{"formula": "BaNp(PO4)2", "sg": "C2/c, No. 15", "xc": "r²SCAN", "vibrational free energy at 50 K [meV per atom]": 84, "vibrational free energy at 100 K [meV per atom]": 82, "vibrational free energy at 200 K [meV per atom]": 72, "vibrational free energy at 298 K [meV per atom]": 55, "vibrational free energy at 600 K [meV per atom]": -29, "vibrational free energy at 1000 K [meV per atom]": -193}
{"formula": "thiodithiazyl dichloride (N2S3Cl2)", "sg": "P2_1, No. 4", "case": "2D sheet, 3 layers", "xc": "rVV10", "cleavage energy Ecl [J m⁻²]": 0.37}
{"formula": "Zr2HfS2Se4", "sg": "P3m1, No. 156", "case": "+1.5% biaxial strain in the (0001) plane", "xc": "r²SCAN+rVV10", "atomic volume [Å3/atom]": 25.1}
{"formula": "Nb5Hf intermetallic", "sg": "C2/m, No. 12", "case": "-1.5% uniaxial strain along [100]", "xc": "r²SCAN", "atomic volume [Å3/atom]": 18.6}
{"formula": "Cr3MnAl2 intermetallic", "sg": "P4mm, No. 99", "xc": "r²SCAN+DMFT at 600 K with a fixed double counting, paramagnetic, with an assumed rate for phonons", "remark": "with mostly assumed scattering", "electrical resistivity at 600 K from dynamical mean-field theory [μΩ·cm]": 87}
{"formula": "sodium cadmium tin telluride Na2CdSnTe4", "sg": "I-4, No. 82", "xc": "r²SCAN+SOC", "E_form [eV atom⁻¹]": -0.64}
{"formula": "ZrFeAl3 intermetallic", "sg": "Pnma, No. 62", "xc": "r²SCAN", "Zr-site Vzz [×10²¹ V/m²]": 7.46, "EFG asymmetry parameter η at the Zr site": 0.06, "absolute value of the nuclear quadrupole coupling constant of zirconium [MHz]": 31.8, "highest pure quadrupole resonance frequency of zirconium [MHz]": 9.52, "Fe-site Vzz [×10²¹ V/m²]": 0.82, "EFG asymmetry parameter η at the Fe site": 0.19}
{"formula": "K2NiP2O6", "sg": "R-3m, No. 166", "xc": "r²SCAN+U", "Néel transition temperature [K]": 19, "magnetic ordering temperature in the mean-field approximation [K]": 22, "θCW [K]": -15, "bandwidth of the spin-wave dispersion [meV]": 6.3, "maximum magnon velocity [km/s]": 4.0, "spin-wave velocity along the slowest direction [km/s]": 2.9}
{"formula": "crystalline W3Cu/a-ZrO2, with 7 O/nm² at the interface", "xc": "r²SCAN", "remark": "a learned potential made the glass", "workfunction of the detached gate metal [eV]": 5.868, "unrelaxed interfacial separation energy per unit area [J m⁻²]": 3.167}
{"formula": "Rb2GdTbTe4", "sg": "P-3m1", "xc": "r²SCAN+rVV10", "hole eff. mass (ab plane) [m0]": 0.43}
{"formula": "LiSr2AgO4", "sg": "P4/mmm", "case": "-3% uniaxial strain along [001]", "xc": "TASK", "calculated minimum direct band gap [eV]": 1.385}
{"formula": "BaMg2Ga", "sg": "Cmcm", "xc": "r²SCAN", "number of electrons in occupied 5p states per Ba atom": 6.0, "mean energy of the filled barium 5p states measured from the Fermi level [eV]": -13.94, "number of electrons in occupied 4s states per Ga atom": 1.7, "mean energy of the filled gallium 4s states measured from the Fermi level [eV]": -6.03, "number of electrons in occupied 4p states per Ga atom": 3.8, "mean energy of the filled gallium 4p states measured from the Fermi level [eV]": -1.63}
{"formula": "aluminum arsenide (AlAs)", "sg": "F-43m, No. 216", "case": "migration of the Ge(Al)–V(Al) pair, zinc-blende, q=-2", "xc": "HSE06", "migration barrier in all three dimensions [eV]": 2.23, "maximum E_saddle among steps that move the dopant [eV]": 2.23}
{"formula": "magnesium cadmium zinc oxide MgCdZn2O4", "sg": "Pm, No. 6", "case": "+1% biaxial strain in the (010) plane", "xc": "HSE06@PBE", "calculated band gap [eV]": 2.37}
{"formula": "AlV3O9", "sg": "C2/c", "case": "holes", "xc": "r²SCAN + SOC", "remark": "The holes are so heavy that they may hop rather than move in bands, which the calculation assumes", "thermoelectric power (TEP) at 600 K with doping of 1e+18 per cubic centimetre [μV K⁻¹]": 789, "thermoelectric power (TEP) at 600 K with doping of 1e+19 per cubic centimetre [μV K⁻¹]": 590, "thermoelectric power (TEP) at 600 K with doping of 1e+20 per cubic centimetre [μV K⁻¹]": 391, "thermoelectric power (TEP) at 600 K with doping of 1e+21 per cubic centimetre [μV K⁻¹]": 190}
{"formula": "hafnium platinum germanide HfPtGe", "sg": "Pnma, No. 62", "case": "conduction electrons", "xc": "r²SCAN + SOC", "remark": "The undoped crystal's own electrons and holes change the coefficient by 10 μV/K or more up to 10²⁰ per cm³ at 300 K, up to 10²⁰ at 600 K and up to 10²¹ at 900 K, and the second set's often at heavier doping and lower temperature too. Those values hang on the overlap, and on giving electrons and holes the same relaxation time. HSE06 gives these bands no gap", "maximum S²σ/τ at room temperature [×10¹⁰ W/(m K² s)]": 4.9, "maximum S²σ/τ at 600 K [×10¹⁰ W/(m K² s)]": 14, "maximum S²σ/τ at 900 K [×10¹⁰ W/(m K² s)]": 25}
{"formula": "Ba2CuAu intermetallic", "sg": "P6_3/mmc, No. 194", "case": "+1.5% uniaxial strain along [1-100]", "xc": "GGA-PBEsol", "lowest zone-center optical phonon frequency (negative if imaginary) [1/cm]": 11.73}
{"formula": "wolframite-type ScNbO4", "sg": "P2/c", "case": "F on O's site, site 4g at 0.28 0.39 0.06", "xc": "r²SCAN with HSE06 band edges", "remark": "further charges may be stable", "zero-phonon line for hole capture in charge state 0 [eV]": 4.29, "structural relaxation energy after a defect of charge 0 captures a hole [eV]": 0.92, "average vibrational quantum for hole capture by a center of charge 0 [meV]": 81, "lower limit on the Huang–Rhys factor for hole capture by a center of charge 0": 11.3, "classical nonradiative hole-trapping barrier (defect charge 0 before capture) [eV]": 3.08, "emission peak energy for radiative hole capture in charge state 0 [eV]": 3.36}
{"formula": "lanthanum niobium nitride LaNbN2", "sg": "Pnma, No. 62", "xc": "r²SCAN", "La-site Vzz [×10²¹ V/m²]": -9.48, "EFG asymmetry parameter η at the La site": 0.40, "absolute value of the nuclear quadrupole coupling constant of lanthanum [MHz]": 47.2, "highest pure quadrupole resonance frequency of lanthanum [MHz]": 9.95, "Nb-site Vzz [×10²¹ V/m²]": 4.71, "EFG asymmetry parameter η at the Nb site": 0.49}
{"formula": "TaPt2", "sg": "Cmcm", "xc": "r²SCAN", "temperature coefficient of resistance (TCR) at room temperature [% per K]": 0.35, "specific electrical resistance at 77 K [μΩ·cm]": 4.6, "ρ_wire (8 nm, 300 K, best of three axes) [μΩ·cm]": 39, "300 K current-weighted mean free path of conduction electrons [nm]": 8.1, "τ_Drude (300 K) [fs]": 11, "Wiedemann–Franz electronic thermal conductivity at room temperature [W m⁻¹ K⁻¹]": 32}
{"formula": "Y2Co4SiGe", "sg": "Amm2, No. 38", "case": "spins alternating (100) planes", "xc": "HSE06", "magnetization M [Bohr magnetons per atom]": 0.00}
{"formula": "Nb3B4(001) [Immm]/YNiBi(100) [F-43m] interface", "xc": "r²SCAN+rVV10", "remark": "this method failed a lab check: work of separation", "work of separation [J m⁻²]": 2.77}
{"formula": "LiYAuIn", "sg": "F-43m", "xc": "GGA-PBEsol", "lowest zone-center optical phonon frequency (negative if imaginary) [1/cm]": 117.2, "lattice thermal conductivity at room temperature, averaged over x, y and z [W m⁻¹ K⁻¹]": 3.529, "average lattice thermal conductivity of the isotopically pure crystal at room temperature [W m⁻¹ K⁻¹]": 3.551}
{"formula": "copper iron chloride Cu5FeCl12", "sg": "P-1, No. 2", "xc": "r²SCAN+U+rVV10", "mean net atomic charge of Cu from Bader analysis [e]": 1.01, "mean net atomic charge of Fe from Bader analysis [e]": 1.36, "mean net atomic charge of Cl from Bader analysis [e]": -0.53}